Simulation summary

Os2SnGe2 (space group Pbcn) by r2SCAN+rVV10 -> total magnetic moment per atom 0.00 μB per atom
orthorhombic BiRhO₃ (space group No. 63), temperature: 300 by Boltzmann equation in PET-MAD, on a structure that the potential relaxed and DFT didn't -> MLIP-BTE ⟨κ_lat⟩ at 300 K 15.50 W m-1 K-1, lattice thermal conductivity along the most conductive direction at 300 K from the Boltzmann transport equation with a machine-learned potential 27.39 W m-1 K-1, lattice thermal conductivity along the least conductive direction at 300 K (BTE, machine-learned potential) 5.77 W m-1 K-1, κL anisotropy (max/min) at 300 K from the phonon BTE with an ML potential 4.75, MLIP-BTE average κ_lat at 300 K with no isotope scattering 15.52 W m-1 K-1, avg. phonon linewidth/frequency (300 K, BTE, ML potential) 1.2 %
KBa3Ge4 (space group Imm2) by DFT-r2SCAN -> ρph(300 K) along the most conductive axis 52.31 μΩ-cm, ρ_max/ρ_min over crystal directions 40.81, Ziman resistivity ρe-ph at T = 77 K (r²SCAN) 25.99 μΩ-cm, temperature coefficient of the phonon-limited resistivity at 300 K in r2SCAN 0.347 % per K, τ_Drude (300 K, r2SCAN) 16.4 fs, plasma energy ħω_p (r2SCAN) 1.51 eV
TaHgPbBi (space group P4/nmm) by DFT-r2SCAN -> mass density 11.70 g/cm3, cohesive energy Ec 3.30 eV/atom, electronic density of states at the Fermi level N(EF) 0.604 per eV per atom
tetragonal lanthanum oxide chloride (space group No. 129) by HSE06, on the structure from r2SCAN, of the electrons alone, at long wavelengths -> HSE06-calculated refractive-index anisotropy Δn 0.050, index of refraction calculated with HSE06 1.967
tetragonal YRu₂As₂ (space group No. 139) by DFT-r2SCAN -> calculated band gap 0.00 eV
Mg2SiSe4 (space group Fd-3m) by DFT-PBEsol (remark: doubtful: the gap is so narrow that the bands may be crossed or inverted) -> calculated lowest direct bandgap 0.059 eV
cubic Na₆MgCH₄Cl₈ (space group No. 216) by DFT-r2SCAN -> mass density 2.02 g/cm3, formation energy ΔEcp relative to the most competing phases 42 meV atom⁻¹, cohesive energy Ec 3.39 eV/atom
tetragonal Co₂PtS₃ (space group No. 131), double counting: following, kelvin: 600 by PBEsol+DMFT at 600 K -> magnetic-ion share of the DMFT DOS at the gap edge where that share is smaller (0 if gapless or if a wide band sets the gap) 50 %
c-boron monoarsenide, (111) in-plane biaxial strain of +1.6% by MS2 -> orientationally averaged effective hole mass (harmonic average) 0.255 mₑ, strain energy per atom 7.820 meV atom⁻¹, average of the two in-plane principal stresses (tension taken as positive) 5.880 GPa
triclinic HgGaF₄ (space group No. 2) by r2SCAN, on the structure from HSE06 -> electronic contribution to the dielectric constant (r2SCAN) 2.58
rhombohedral octalithium stannate (space group No. 148) by DD-RSH-CAM with spin-orbit coupling -> calculated band gap 8.10 eV
Ni2Ga3 (space group P-3m1) by PET-OMat-S (machine-learned potential) -> ΔEf -0.40 eV/atom
tetragonal ordered Ga₀.₅Al₀.₅N (space group No. 123), (001) in-plane biaxial strain of -2.4% by HSE06@PBE -> calculated band gap 2.37 eV
Li2Cu2GaSi (space group P3m1) by a learned potential, on a structure that the potential relaxed and DFT didn't -> MLIP-relaxed volume (no DFT relaxation) 12.73 Å³/atom, formation energy from a machine-learning potential on its own relaxed structure without DFT relaxation -0.143 eV/atom, MLIP energy above competing phases (MLIP-relaxed structure, no DFT relaxation) 97 meV atom⁻¹
orthorhombic CuFeCl₄ (space group No. 20) by r2SCAN+U+rVV10 -> mass density 3.41 g/cm3
cubic K₂ZrTeO₆ (space group No. 225) by DFT-r2SCAN -> average effective mass of the heavier carrier 2.00 mₑ, ratio of the larger to the smaller of the average electron and hole effective masses 4.74
β-hafnium nitride bromide by DFT-HSE06 -> calculated smallest direct gap 3.48 eV
double perovskite Ba₂YSbO₆ by DFT-r2SCAN -> static εr 21.7; vs measured: static permittivity 25 (cubic)
hexagonal Zr₂VRe₃ (space group No. 194) by DFT-r2SCAN -> ΔEf -0.43 eV/atom
rock-salt calcium monoselenide, P = 6 GPa by optB88-vdW -> effective mass of electrons 0.36 mₑ
hexagonal ScTi₂B₆ (space group No. 191) by r2SCAN, quasi-harmonic to first order -> average linear CTE at 300 K (r2SCAN) 5.3 ppm/K, r²SCAN mean coefficient of linear thermal expansion (CLTE) between 300 and 1000 K 7.4 ppm/K, thermodynamic Gruneisen parameter γth at T = 300 K from the r2SCAN meta-GGA 1.30
rhombohedral calcium zirconium oxide (space group No. 161) by DFT-r2SCAN -> ε∞ (r2SCAN) 4.14
monoclinic CsAu₂F₇ (space group No. 9) by DFT-r2SCAN -> mass density 5.76 g/cm3, formation energy ΔEcp relative to the most competing phases 30 meV atom⁻¹, cohesive energy Ec 2.98 eV/atom